Computed values

r2SCAN+rVV10 gives Cs2CuBr4 (space group Pnma) a vibrational Helmholtz free energy at 50 K of 13 meV atom⁻¹, a vibrational Helmholtz free energy at 100 K of 2 meV atom⁻¹, a vibrational Helmholtz free energy at 200 K of -36 meV atom⁻¹, a vibrational Helmholtz free energy at 298 K of -86 meV atom⁻¹, a vibrational Helmholtz free energy at 600 K of -282 meV atom⁻¹ and a vibrational Helmholtz free energy at 1000 K of -602 meV atom⁻¹.